At the r²SCAN level, Ba3Zn4 (space group Cmcm) shows a R at λ = 450 nm of 48 %, a R at λ = 550 nm of 58 %, a R at λ = 633 nm of 64 % and a R at λ = 650 nm of 64 %.
According to r2SCAN+rVV10, HgAsP (space group Cm) has a R at λ = 450 nm of 44 %, a R at λ = 550 nm of 42 %, a R at λ = 633 nm of 41 % and a R at λ = 650 nm of 41 %.